Calculated properties

Q: What does r2SCAN meta-GGA give for PrMgSi2 (I41/amd) (remark: 4f moments left out)?
A: The magnetic moment is 0.00 μB per formula unit.

Q: What does r2SCAN+rVV10 give for Cs₃ZnBr₅ (I4/mcm, #140)?
A: The total spin moment per formula unit is 0.00 μB.

Task: estimate the r2SCAN meta-GGA result for B2PN (I-42d).
Answer: magnetic moment 0.00 μB per formula unit

Q: What does r2SCAN meta-GGA give for dititanium carbide (Fd3̄m, #227)?
A: The M_tot is 0.00 μB per formula unit.

Task: estimate the r2SCAN meta-GGA result for SrFe₂HfO₆ (R32, #155) (remark: another spin order may be lower).
Answer: total spin moment 10.02 μB per formula unit

Q: What does DFT (PBE) give for KAuSn (P6₃/mmc, #194)?
A: The total spin moment per formula unit is 0.00 μB.

Task: estimate the r2SCAN meta-GGA result for Ba4H6O (P42/nmc).
Answer: total spin moment 0.00 μB per formula unit

Task: estimate the DFT (PBE) result for LuBiTeO6 (P21212).
Answer: magnetic moment 0.00 μB per formula unit

Q: What does r2SCAN meta-GGA give for NaCoPtO₄ (Imma, #74)?
A: The magnetic moment is 0.00 μB per formula unit.

Q: What does r2SCAN+U give for RbBaPbF₅ (Cc, #9)?
A: The magnetic moment per formula unit is 0.00 μB.

Q: What does LAK give for Pb₃Ru₂O₇ (I4/mmm, #139) (remark: doubtful; another spin order may be lower)?
A: The total magnetic moment per formula unit is 3.99 μB.

Q: What does rev-vdW-DF2 give for Fe₇Co₂ (P3̄m1, #164)?
A: The magnetic moment per formula unit is 20.91 μB.

Q: What does DFT (PBEsol) give for ScFe₄As₂ (P4₂/mnm, #136)?
A: The magnetic moment per formula unit is 3.89 μB.

Q: What does DFT (PBEsol) give for Hf₂TiVO₈ (Pmmm, #47) (remark: another spin order may be lower)?
A: The total spin moment is 1.00 μB/formula unit.

Q: What does r2SCAN meta-GGA give for CsSbTeO₆ (Imma, #74)?
A: The total magnetic moment is 0.00 μB/formula unit.

Q: What does rVV10 give for NbVMo₂S₈ (P6̄m2, #187) (remark: another spin order may be lower)?
A: The net magnetic moment is 0.99 μB/formula unit.

Task: estimate the HSEsol result for Li₂Zr₃Pt₂AuIn₃ (I4̄m2, #119).
Answer: magnetic moment per formula unit 0.00 μB

Task: estimate the r2SCAN+rVV10 result for Li₂HgCl₄ (I4̄2m, #121).
Answer: net magnetic moment 0.00 μB per formula unit

Task: estimate the r2SCAN+U result for PbFeO₂ (Imma, #74).
Answer: total magnetic moment 0.00 μB per formula unit

Q: What does optB86b-vdW give for Ta₃VMn₄Co₈ (Pm3̄m, #221) (remark: another spin order may be lower)?
A: The net magnetic moment is 23.13 μB/formula unit.

Q: What does r2SCAN meta-GGA give for TaCoNiGa (P4̄2m, #111) (remark: another spin order may be lower)?
A: The net moment per formula unit is 1.36 μB.

Task: estimate the r2SCAN+U result for Mn₁₁SiO₂₄ (Cmmm, #65).
Answer: total magnetic moment 0.00 μB per formula unit

Task: estimate the r2SCAN meta-GGA result for Sm₂Mg₅Ni₂Cd (P4/m, #83) (remark: 4f moments left out).
Answer: magnetic moment per formula unit 0.00 μB

Task: estimate the r2SCAN meta-GGA result for columbite-type magnesium niobate.
Answer: magnetic moment 0.00 μB/formula unit

Task: estimate the r2SCAN+rVV10 result for Bi2SeBr (R-3m).
Answer: net magnetic moment 0.00 μB per formula unit

Task: estimate the r2SCAN+rVV10 result for Li₂MgSiS₄ (Pmn2₁, #31).
Answer: M_tot 0.00 μB per formula unit

Q: What does WC give for RuFe₂Pt (P4/mmm, #123)?
A: The total spin moment is 0.00 μB/formula unit.

Task: estimate the optB86b-vdW result for K2SnI2F2 (I4/mmm).
Answer: net magnetic moment 0.00 μB per formula unit

Task: estimate the r2SCAN meta-GGA result for CsGeTaS5 (P-1).
Answer: magnetic moment 0.00 μB/formula unit

Q: What does r2SCAN meta-GGA give for YMn6In6 (Imm2)?
A: The magnetic moment is 0.00 μB per formula unit.

Task: estimate the r2SCANh result for Mg16Zn16TeS31 (Imm2).
Answer: total spin moment 0.00 μB per formula unit

Task: estimate the r2SCAN meta-GGA result for Ca₂NiRh₄Sb₃ (P4̄m2, #115).
Answer: M_tot per f.u. 1.13 μB